Computed values

1. CuTiO3 (P-1): HSEsol cell volume V 101.9 Å³, number of formula units Z 2
2. monoclinic Mg2Zr3TiO10 (Cm, no. 8): r2SCAN cell volume V 414.3 Å³, number of formula units Z 2
3. rhombohedral ordered Bi2S0.5Se0.5Te2 (R3m, no. 160): r2SCAN+rVV10 cell volume V (hexagonal axes) 971.5 Å³, number of atoms in the cell 30
4. rhombohedral ScNbN2 (R-3m, no. 166): r2SCAN cell volume V (hexagonal axes) 260.2 Å³, number of formula units Z 6
5. tetragonal LaNiAs (I4_1md, no. 109): OFR2 cell volume V 240.5 Å³, number of atoms in the cell 12
6. orthorhombic HfTi3N4 (Cmmm, no. 65): PBE cell volume V 164.1 Å³, number of formula units Z 2
7. triclinic NiVSi2O7 (P1, no. 1): r2SCAN+U cell volume V (Z = 1) 115.9 Å³
8. Al10Sn2O19 (Cmc21): HSE06 cell volume V (Z = 4) 1447 Å³, volume per atom 11.67 Å³
9. cubic La3GaN (Pm-3m, no. 221): r2SCAN+rVV10 cell volume V 128.8 Å³, number of formula units Z 1
10. monoclinic CaNb2F12 (C2, no. 5): r2SCAN+rVV10 cell volume V 424.5 Å³, number of formula units Z 2, volume per atom 14.15 Å³
11. tetragonal Sr2Mg3GaSn4 (P-4m2, no. 115): r2SCAN cell volume V 276.4 Å³, number of atoms in the cell 10
12. tetragonal InLiSe (P4/mmm, no. 123): PBE cell volume V (3 atoms) 77.48 Å³